Calculated properties

Crystal  Symmetry  System  Functional  Remark  Result
La2Co2Zn2C  C2/m  -  DFT (r2SCAN)  -  EFG tensor eigenvalue Vzz for La 4.81 ×10²¹ V/m²; quadrupole asymmetry parameter for lanthanum 0.04; unsigned quadrupole coupling constant (QCC) of La 24.0 MHz; highest La NQR frequency 5.14 MHz; EFG tensor eigenvalue Vzz for Co -1.92 ×10²¹ V/m²; quadrupole asymmetry parameter for cobalt 0.63
SrLaTa2O3N3  P1  p-type conduction  r2SCAN + spin-orbit coupling  -  (S²σ/τ)_max at T = 300 K 14 ×10¹⁰ W/(m K² s); (S²σ/τ)_max at T = 600 K 28 ×10¹⁰ W/(m K² s); (S²σ/τ)_max at T = 900 K 37 ×10¹⁰ W/(m K² s)
NbVO5  P4/nmm  p-type conduction  HSE06 + spin-orbit coupling  -  (S²σ/τ)_max at T = 300 K 31 ×10¹⁰ W/(m K² s); (S²σ/τ)_max at T = 600 K 57 ×10¹⁰ W/(m K² s); (S²σ/τ)_max at T = 900 K 72 ×10¹⁰ W/(m K² s)
NiAs-type ScTe  P63/mmc  -  DFT (r2SCAN)  -  highest phonon energy ħω_max 26 meV
BaMoO4 (barium molybdate)  C2/c  substitutional As on the Mo site, 1/4 substitution  mBJ  -  total spin moment per cell 1 μB; maximum atom-resolved spin moment 0.261 μB
TbMo2Fe10  Immm  double counting: fixed, kelvin: 600  PBEsol+DMFT at 600 K with a fixed double counting  4f levels left out  magnetic-ion share of the DMFT DOS at the gap edge where that share is smaller (0 if gapless or if a wide band sets the gap) 0.00 %
AgMg2WO6  P1  -  r2SCAN and HSE06  signs depend on the cell's orientation  piezoelectric strain tensor component d31 4.2 pC/N; piezoelectric strain tensor component d32 -6.7 pC/N; piezoelectric strain tensor component d33 3.3 pC/N; piezoelectric strain tensor component d34 33.0 pC/N; piezoelectric strain tensor component d35 -2.4 pC/N; piezoelectric strain tensor component d36 -8.3 pC/N
AlPSiS  P3m1  -  r2SCAN+D3(BJ)-ATM  -  volume 21.4 Å³ per atom